| Formula | Space group | Functional | Remark | Bulk over shear modulus | Longitudinal sound speed [km/s] | Transverse sound speed [km/s] | Mean sound speed [km/s] | Debye temperature [K] | Minimum lattice thermal conductivity [W/(m K)] |
|---|---|---|---|---|---|---|---|---|---|
| La2Rh4AuSb3 | No. 115 | DFT (r2SCAN) | metallic, and in good metals electrons carry most of the heat | 4.26 | 4.14 | 1.75 | 1.98 | 212 | 0.55 |